We ran r2SCAN meta-GGA on Pb2 Sm1 Tl1 (I4/mmm) and found that its unit cell volume is 228.1 Å³ and its number of formula units Z is 2.
When Sc1 Te2 (Immm) is calculated with SevenNet-l3i5 (machine-learned potential), the unit cell volume is 336.2 Å³ and the number of atoms in the cell is 12.
We ran EAM (force field) on Ag2 Co1 Cu2 (I4/mmm) and found that its unit cell volume (10 atoms) is 141.9 Å³ and its volume per atom is 14.19 Å³.
We ran rev-vdW-DF2 on Se2 Te2 Ti1 W1 (P6̄m2) and found that its unit cell volume (6 atoms) is 141.7 Å³.
We ran r2SCAN meta-GGA on Ge1 O4 Si1 (C222₁) and found that its unit cell volume is 735.2 Å³ and its number of formula units Z is 8.
When Hg2 Se3 Te3 Zn4 (P3m1) is calculated with DFT (PBEsol), the volume of the unit cell is 326.0 Å³ and the number of atoms in the cell is 12.
When calcium pyroantimonate (C2/m) is calculated with DFT (PBEsol), the unit cell volume (Z = 2) is 354.0 Å³ and the volume per atom is 16.09 Å³.
We ran PBE+D3(BJ) on Al1 In1 O3 (C2/m) and found that its cell volume is 241.1 Å³, its number of formula units Z is 4 and its volume per atom is 12.05 Å³.